CsAuO2 (Cmcm) was studied in r²SCAN+D3(BJ)-ATM, where its volume of the unit cell (16 atoms) equals 385.7 Å³ and its volume per atom equals 24.11 Å³.
Y4AlN5 (R-3m) was studied in MACE-MPA-0 (machine-learned potential), where its unit cell volume (hexagonal axes, Z = 3) equals 404.9 Å³.
InB3N4 (P-43m) was studied in PBEsol, where its unit cell volume (Z = 1) equals 63.99 Å³.
CsBrO3 (R3m) was studied in PBE, where its volume of the unit cell (hexagonal axes, 15 atoms) equals 334.1 Å³ and its volume per atom equals 22.27 Å³.
Ca4Al2Sb2Se3 (R-3m) was studied in r²SCANh, where its unit cell volume (hexagonal axes) equals 896.6 Å³ and its number of formula units Z equals 3.
HgZnSe2 (P63mc) was studied in PET-OMat-S (machine-learned potential), where its cell volume equals 216.7 Å³ and its number of formula units Z equals 2.
Within PBEsol, ScZrIrAg (F-43m) is found to have a unit-cell volume of 287.3 Å³ and a number of atoms in the cell of 16.
ZnS (zinc monosulfide) (P3m1) was studied in PET-OMAD-S+D3(BJ) (machine-learned potential), where its cell volume equals 298.9 Å³, its number of atoms in the cell equals 16 and its volume per atom equals 18.68 Å³.
Within HSE06, NiCu2Al (F-43m) is found to have a volume of the conventional unit cell of 190.2 Å³ and a number of formula units Z of 4.
KRb3Ag4Se4 (I4mm) was studied in MACE-MPA-0 (machine-learned potential), where its unit cell volume equals 685.9 Å³ and its number of atoms in the cell equals 24.
ZrSiN2O (Cc) was studied in PBEsol, where its cell volume V equals 306.9 Å³ and its number of formula units Z equals 4.
Within PBEsol, RaSrCaFeSe6 (F-43m) is found to have a unit cell volume (Z = 4) of 1041 Å³.